{"compound": "bismuth nickel telluride (BiNi2Te2)", "space_group": "R-3m", "method": "r2SCAN+rVV10", "unit cell volume (hexagonal axes, Z = 3) [Å³]": 328.5}
{"compound": "potassium manganese sulfide (K2MnS2)", "space_group": "Ibam", "method": "r2SCAN", "unit cell volume (20 atoms) [Å³]": 533.6, "volume per atom [Å³]": 26.68}
{"compound": "AgInSn", "space_group": "C2/m", "method": "r2SCAN", "unit cell volume [Å³]": 297.3, "number of atoms in the cell": 12}
{"compound": "post-perovskite MgGeO3", "space_group": "Cmcm", "method": "r2SCAN", "unit cell volume [Å³]": 182.0, "number of atoms in the cell": 20}
{"compound": "CsCl-type WTa", "method": "PET-OMat-S (machine-learned potential)", "unit cell volume [Å³]": 34.16, "number of formula units Z": 1, "volume per atom [Å³]": 17.08}
{"compound": "Zn3Hg3Te2SSe3", "space_group": "P31m", "method": "PBE", "unit cell volume [Å³]": 338.9, "number of atoms in the cell": 12, "volume per atom [Å³]": 28.25}
{"compound": "scandium iron tin germanide (Sc2FeSn4Ge2)", "space_group": "I4/mmm", "method": "PBEsol", "unit cell volume (Z = 2) [Å³]": 374.1}
{"compound": "ZnMgSbI", "space_group": "P3m1", "method": "PBE+D3", "unit cell volume [Å³]": 136.5, "number of formula units Z": 1}
{"compound": "lithium osmium tungsten oxide (LiOsWO6)", "space_group": "P-42_1m", "method": "r2SCAN+U", "unit cell volume [Å³]": 196.2, "number of formula units Z": 2}
{"compound": "HgPb2SeTe2", "space_group": "Imm2", "method": "r2SCAN+rVV10", "unit cell volume (Z = 2) [Å³]": 362.8}
{"compound": "hexagonal antiperovskite SbBa3N", "space_group": "P63/mmc", "method": "optB88-vdW", "unit cell volume [Å³]": 332.6, "number of formula units Z": 2, "volume per atom [Å³]": 33.26}
{"compound": "cesium potassium beryllium phosphide (Cs2K2BeP2)", "space_group": "R-3m", "method": "r2SCAN+rVV10", "unit cell volume (hexagonal axes) [Å³]": 748.4, "number of formula units Z": 3}
{"compound": "Ru4Si3Ge3", "space_group": "C222", "method": "PBEsol", "unit cell volume [Å³]": 574.5, "number of formula units Z": 4, "volume per atom [Å³]": 14.36}
{"compound": "arsenopyrite-type RuSbS", "method": "PET-OMat-S (machine-learned potential)", "unit cell volume (Z = 4) [Å³]": 224.5}
{"compound": "Mn2PtNi5 intermetallic", "space_group": "P4/mmm", "method": "PBEsol", "unit cell volume (8 atoms) [Å³]": 91.66}
{"compound": "Ni5Ag intermetallic", "space_group": "P4/mmm", "method": "EAM (force field)", "unit cell volume (6 atoms) [Å³]": 72.77, "volume per atom [Å³]": 12.13}
{"compound": "In2TeSe2", "space_group": "R3m", "method": "r2SCAN+rVV10", "unit cell volume (hexagonal axes, 15 atoms) [Å³]": 445.4}
{"compound": "G-Pr2Si2O7", "method": "r2SCAN", "unit cell volume (Z = 4) [Å³]": 619.5}
{"compound": "AgSbS", "space_group": "Pnma", "method": "r2SCAN+rVV10", "unit cell volume (12 atoms) [Å³]": 319.1}
{"compound": "tungsten selenide (W3Se4)", "space_group": "R-3", "method": "r2SCAN", "unit cell volume (hexagonal axes, 42 atoms) [Å³]": 927.3, "volume per atom [Å³]": 22.08}
{"compound": "Ti3IrPdIn3", "space_group": "P-6", "method": "PBEsol", "unit cell volume [Å³]": 140.1, "number of formula units Z": 1}
{"compound": "LaB5P", "space_group": "P4mm", "method": "MACE-MPA-0 (machine-learned potential)", "unit cell volume (7 atoms) [Å³]": 83.27}
{"compound": "scandium thallium selenide (ScTlSe2)", "space_group": "R-3m", "method": "PBEsol", "unit cell volume (hexagonal axes) [Å³]": 298.6, "number of formula units Z": 3}
{"compound": "yttrium niobium selenide (YNbSe4)", "space_group": "I4_1/a", "method": "HSE06", "unit cell volume (Z = 4) [Å³]": 628.6, "volume per atom [Å³]": 26.19}